{"formula": "Mg6SiO8", "sg": "Fm-3m", "xc": "r²SCAN+SOC", "r2SCAN gap with the coupling [eV]": 5.86}